{"formula": "wurtzite aluminum nitride", "sg": "P6₃mc", "case": "S at the N position complexed with Ge at the Al position", "xc": "HSE06 hybrid DFT", "total magnetic moment in charge state +2 [μ_B]": 0, "total magnetic moment in charge state 0 [μ_B]": 0, "total magnetic moment in charge state -1 [μ_B]": 1, "total magnetic moment in charge state -2 [μ_B]": 0}
{"formula": "c-silicon", "case": "F in an interstitial position complexed with substitutional Au", "xc": "HSE06 hybrid DFT", "total magnetic moment in charge state +2 [μ_B]": 0, "total magnetic moment in charge state +1 [μ_B]": 1, "total magnetic moment in charge state -1 [μ_B]": 1}
{"formula": "wurtzite zinc(II) oxide", "case": "O vacancy defect complexed with Mg at the Zn position", "xc": "HSE06 hybrid DFT", "total magnetic moment in charge state +2 [μ_B]": 0, "total magnetic moment in charge state 0 [μ_B]": 0}
{"formula": "alpha-aluminium oxide", "case": "Ca at the Al position complexed with C at the Al position", "xc": "HSE06 hybrid DFT", "total magnetic moment in charge state +1 [μ_B]": 1, "total magnetic moment in charge state 0 [μ_B]": 0, "total magnetic moment in charge state -1 [μ_B]": 1, "total magnetic moment in charge state -2 [μ_B]": 0, "total magnetic moment in charge state -3 [μ_B]": 1}
{"formula": "zinc blende aluminum arsenide", "sg": "F4̄3m", "case": "O at the As position complexed with C at the As position", "xc": "HSE06 hybrid DFT", "total magnetic moment in charge state 0 [μ_B]": 0, "total magnetic moment in charge state -2 [μ_B]": 0}
{"formula": "zinc blende SiGe", "case": "Ga at the Si position complexed with C at the Si position, an ordered alloy", "xc": "HSE06 hybrid DFT", "remark": "C_Si–Ga_Si(-1) can rearrange into a lower defect", "total magnetic moment in charge state -1 [μ_B]": 0}
{"formula": "C", "sg": "Fd-3m", "case": "Mg on C's site next to S on C's site", "xc": "HSE06 hybrid DFT", "total magnetic moment in charge state +1 [μ_B]": 1, "total magnetic moment in charge state 0 [μ_B]": 0, "total magnetic moment in charge state -2 [μ_B]": 0}
{"formula": "monoclinic HfO2", "sg": "P21/c", "case": "Zr on Hf's site next to a vacancy of Hf", "xc": "HSE06 hybrid DFT", "remark": "the host may rearrange around Zr_Hf–v_Hf(+1); a lower state of Zr_Hf–v_Hf(+1) may be missing", "total magnetic moment in charge state +1 [μ_B]": 1}
{"formula": "InGaZnO₄ (IGZO)", "sg": "P2/m", "case": "Ga vacancy defect complexed with Li at the Zn position, an ordered alloy", "xc": "HSE06 hybrid DFT", "remark": "the host may rearrange around Li_Zn–v_Ga(-1); Li_Zn–v_Ga can rearrange into a lower defect", "total magnetic moment in charge state -1 [μ_B]": 1}
{"formula": "tetragonal rutile stannic oxide", "case": "Zn at the Sn position complexed with Al at the Sn position", "xc": "HSE06 hybrid DFT", "total magnetic moment in charge state -2 [μ_B]": 1, "total magnetic moment in charge state -3 [μ_B]": 0}
{"formula": "h-boron nitride", "sg": "P6₃/mmc", "case": "H in an interstitial position complexed with C at the N position", "xc": "HSE06 hybrid DFT", "remark": "C_N–H_i(-2) is lower with its parts further apart", "total magnetic moment in charge state -2 [μ_B]": 0}
{"formula": "monoclinic zirconium oxide", "sg": "P2₁/c", "case": "F in an interstitial position complexed with Y at the Zr position", "xc": "HSE06 hybrid DFT", "remark": "Y_Zr–F_i(0) can rearrange into a lower defect; the host may rearrange around Y_Zr–F_i(0); Y_Zr–F_i can rearrange into a lower defect", "total magnetic moment in charge state 0 [μ_B]": 0}
{"formula": "cubic boron arsenide", "sg": "F4̄3m", "case": "B vacancy defect complexed with Be at the B position", "xc": "HSE06 hybrid DFT", "remark": "another spin is within 0.1 eV", "total magnetic moment in charge state 0 [μ_B]": 0}
{"formula": "β-gallia", "sg": "C2/m", "case": "In at the Ga position complexed with Ge at the Ga position", "xc": "HSE06 hybrid DFT", "total magnetic moment in charge state +1 [μ_B]": 0}
{"formula": "rutile TiO2", "sg": "P42/mnm", "case": "F on O's site", "xc": "HSE06 hybrid DFT", "remark": "sensitive to the host's soft mode", "total magnetic moment in charge state +1 [μ_B]": 0, "total magnetic moment in charge state 0 [μ_B]": 1}
{"formula": "cubic scandium(III) oxide", "case": "H in an interstitial position complexed with F at the O position", "xc": "HSE06 hybrid DFT", "total magnetic moment in charge state +2 [μ_B]": 0, "total magnetic moment in charge state 0 [μ_B]": 0, "total magnetic moment in charge state -1 [μ_B]": 1, "total magnetic moment in charge state -2 [μ_B]": 0}
{"formula": "MgO (magnesia)", "sg": "Fm3̄m", "case": "F at the O position complexed with B at the Mg position", "xc": "HSE06 hybrid DFT", "remark": "B_Mg–F_O can rearrange into a lower defect", "total magnetic moment in charge state +2 [μ_B]": 0, "total magnetic moment in charge state +1 [μ_B]": 1, "total magnetic moment in charge state 0 [μ_B]": 0, "total magnetic moment in charge state -1 [μ_B]": 1}
{"formula": "4H-SiC", "sg": "P63mc", "case": "vanadium (V, which isn't a vacancy) on Si's site next to interstitial C", "xc": "HSE06 hybrid DFT", "remark": "another spin is within 0.1 eV", "total magnetic moment in charge state +1 [μ_B]": 2}
{"formula": "2H-tungsten diselenide", "case": "O at the Se position complexed with Nb at the W position", "xc": "HSE06 hybrid DFT", "total magnetic moment in charge state 0 [μ_B]": 1, "total magnetic moment in charge state -1 [μ_B]": 0}
{"formula": "romarchite (stannous oxide)", "case": "Na at the Sn position complexed with K at the Sn position", "xc": "HSE06 hybrid DFT", "total magnetic moment in charge state -2 [μ_B]": 0}
{"formula": "bixbyite In2O3", "sg": "Ia-3", "case": "C on O's site next to interstitial F", "xc": "HSE06 hybrid DFT", "remark": "C_O–F_i(+2) can rearrange into a lower defect", "total magnetic moment in charge state +2 [μ_B]": 1}
{"formula": "diamond-cubic germanium", "sg": "Fd3̄m", "case": "substitutional In", "xc": "HSE06 hybrid DFT", "total magnetic moment in charge state -1 [μ_B]": 0}
{"formula": "quartz (silicon dioxide)", "sg": "P3₂21", "case": "Mg at the Si position complexed with As at the Si position", "xc": "HSE06 hybrid DFT", "remark": "the host may rearrange around As_Si–Mg_Si(+2)", "total magnetic moment in charge state +2 [μ_B]": 1}
{"formula": "CaF2", "sg": "Fm-3m", "case": "O on F's site", "xc": "HSE06 hybrid DFT", "remark": "the host may rearrange around O_F(+1)", "total magnetic moment in charge state +1 [μ_B]": 0}